{"formula": "cobalt trifluoride", "sg": "C222, No. 21", "xc": "r2SCAN+U", "E(VB) − E(VB−1) in the spin channel of the valence-band maximum [eV]": 0.06}
{"formula": "YIrF7", "sg": "P21/c", "xc": "DFT-r2SCAN", "E(VB) − E(VB−1) in the spin channel of the valence-band maximum [eV]": 0.00}